Ca2Ag2Al (Immm); r2SCAN; main component V_zz of the EFG tensor at Al 0.97 ×10²¹ V/m²; electric field gradient asymmetry η at the aluminum nucleus 0.32; magnitude of C_Q(Al) 3.44 MHz; highest-frequency Al NQR line 1.01 MHz
AsIrO4 (C2/c, monoclinic); BEEF-vdW; enthalpy of formation -0.85 eV atom⁻¹
C8H7ClO3 (P2_1, monoclinic); r2SCAN+rVV10; average Bader volume of C 9.6 Å^3; average Bader volume of H 5.1 Å^3; average Bader volume of O 16.9 Å^3; average Bader volume of Cl 29.7 Å^3
CrO7P2Zn (P-1, triclinic); r2SCAN+U and HSE06; max. polar LO freq. 1257 cm⁻¹
FeCo6 (C2/m); r2SCAN; saturation magnetisation μ_0M_s 2.15 T; Fermi-level spin polarization -69 %
DyGa6 (P4/nbm, tetragonal); r2SCAN; enthalpy of formation -0.35 eV atom⁻¹
Co5Fe11 (P4/mmm, tetragonal); r2SCAN (remark: metallic, and in good metals electrons carry most of the heat); Pugh's ductility index (B/G) 1.80; longitudinal elastic wave velocity (v_l) 6.46 km s⁻¹; transverse wave speed c_T 3.65 km s⁻¹; v_m 4.06 km s⁻¹; Θ_D 536 K; κ_min 1.5 W m-1 K-1
CrTeI (Pmmn); r2SCAN+rVV10; density of states at the Fermi level 0.15 per eV per atom